Crystal  Case  Method  Remark  Lowest stable charge [e]
beta-Ga2O3  S(O)–F(O) pair  HSE06 hybrid DFT  shallow levels aren't counted  1